Q: What does r2SCAN give for YSc₂AlS₆ [R3] (at 600 K)?
A: The median mean free path of heat-carrying phonons is 22 nm, the thermal-conductivity-weighted median phonon group velocity is 3.1 km s⁻¹ and the median phonon scattering time for heat-carrying modes is 5.4 ps.

Task: estimate the r2SCAN+D3(BJ) result for BaCaGe₄O₁₀ [P1].
Answer: conduction-band effective mass 0.34 m_e

Task: estimate the HSE06 result for a Zn substitutional on Si (Zn_Si) in Y₂PtSi₃ [P6/mmm] (1 in 12).
Answer: density of states within about 0.4 eV of the Fermi energy 0.303 states/eV per atom

Task: estimate the r2SCAN+rVV10 with HSE06 band edges result for Fm-3m SrF2(110) on Fd-3m Ca2Nb2O7(110).
Answer: VBO (SrF₂ relative to Ca₂Nb₂O₇) -3.79 eV and CBO (SrF₂ relative to Ca₂Nb₂O₇) 2.36 eV

Q: What does r2SCAN shifted to the HSE06 gap give for RbSnH₃ [Pnma]?
A: The direct absorption onset at α = 1 μm⁻¹ is 3.17 eV, the calculated absorption threshold measured from the band-gap energy is 0.02 eV, the direct absorption onset at α = 10 μm⁻¹ is 3.35 eV, the linear absorption coefficient (direct transitions, 589 nm) is 0.00 per μm and the theoretical maximum power conversion efficiency of a 0.5 μm thick solar cell from direct absorption is 3.0 %.

Task: estimate the r2SCAN result for TiMnCoGa [Pmmm].
Answer: Ti 3d contribution to N(EF) in states per eV per Ti atom 0.30, Mn 3d contribution to N(EF) in states per eV per Mn atom 0.42, Co 3d contribution to N(EF) in states per eV per Co atom 0.17, Ga 4s contribution to N(EF) in states per eV per Ga atom 0.005 and Ga 4p contribution to N(EF) in states per eV per Ga atom 0.070

Task: estimate the r2SCAN+U result for Cu2Be7O9 [P-4b2].
Answer: bulk modulus B0 219 GPa

Q: What does r2SCAN+rVV10 shifted to the HSE06 gap give for Cs2PdI2Br4 [I4/mmm]?
A: The long-wavelength refractive index is 2.81, the high-frequency dielectric constant is 7.91, the long-wavelength refractive-index anisotropy is 1.472, the refractive-index anisotropy at 589 nm is 0.560, the direct absorption onset at α = 1 μm⁻¹ is 1.60 eV and the calculated absorption threshold measured from the band-gap energy is 0.38 eV.